Formula  Symmetry  Method  Shear modulus (Hill average) [GPa]  Young's modulus (Hill average) [GPa]  Poisson's ratio (Hill average)  Longitudinal speed of sound in a polycrystal [km/s]  Transverse speed of sound in a polycrystal [km/s]  Elastic Debye temperature [K]
PdH2  Fm-3m  HISS  15.30  44.58  0.457  4.791  1.349  237.9